With r²SCAN, we obtain for the (110) face of Ta₂ZnN₄ in Fd3̄m (terminated by half a plane of N over half a plane of Ta, half a plane of N and ZnTaN₂) a specific surface energy of 2.1 J/m².
With r²SCAN, we obtain for the (101̄3) face of GaZnNd in P6₃mc a specific surface energy of 1.2 J/m².
Calculations on the (113) face of Fe₆VGe in P4/mmm with r²SCAN yield a specific surface energy of 2.2 J/m².
With r²SCAN, we obtain for the (01-15) surface of Ba2Mg(BO3)2 in R-3m (ending in O over 2 O) a specific surface energy of 0.7 J/m².
Calculations on the (100) face of RhCaSb₂ in P4/nmm (t_film = 10.8 Å) with BLYP yield a specific surface energy of 0.5 J/m².
Calculations on the (012) face of Fe₄Cr in Fmmm with r²SCAN yield a specific surface energy of 2.4 J/m².
Calculations on the (001) face of Ga₁₅Ir₂₄TiLa₈ in Cmm2 with r²SCAN yield a specific surface energy of 1.8 J/m².
Measurements on Ge (Fd-3m) find a surface energy of 1.06 J/m² ({111} implied). With r²SCAN, we obtain for the (101̄0) face of hexagonal-diamond germanium (terminated by Ge over Ge) a specific surface energy of 1.0 J/m².
Calculations on the (0001) face of GaAsSe₃ in P3m1 with r²SCAN+rVV10 yield a specific surface energy of 0.1 J/m².
With r²SCAN+rVV10, we obtain for the (110) face of SnCu₂Tl₂Te₄ in Ibam a specific surface energy of 0.3 J/m².
Calculations on the (100) face of Sc₅Si₂Sb₂ in Cmce with r²SCAN yield a specific surface energy of 0.7 J/m².
With GGA-PBEsol, we obtain for the (010) face of Pb₄BaSe₅ in Immm (t_film = 9.3 Å) a specific surface energy of 0.3 J/m².
Calculations on the (001) surface of BaAuGa2 in Cmcm (10.8 Å film) with GGA-PBEsol yield a specific surface energy of 0.8 J/m².
With r²SCAN+rVV10, we obtain for the (111) face of CO₂ (carbon dioxide) in Pa3̄ a specific surface energy of 0.1 J/m².
With r²SCAN, we obtain for the (111̄) face of Mo₂Ba₃O₈ in C2/c (remark: perhaps lowered by a distortion) a specific surface energy of 0.5 J/m².
With r²SCAN+rVV10, we obtain for the (011) surface of Sc2TeSe2 in Immm a specific surface energy of 0.5 J/m².